Computed values

Crystal & Symmetry & Method & Percent expansion of the a axis for 1% volume expansion & Relative change in lattice constant b (%) for a volume expansion of 1% & % change in c per 1% change in cell volume \\
\hline
CrN & Cmcm & r²SCAN & 0.40 & 0.38 & 0.22 \\
ordered In0.5Al0.5N & Pmc21 & r²SCAN & 0.36 & 0.32 & 0.31 \\